Calculations on monoclinic C₈H₆N₂S₆ (P2₁/c) (at 1.5 GPa) with r2SCAN+D3(BJ) yield a longest distance from C to its first shell of neighbours of 1.445 Å and a change in volume of -8.845 %.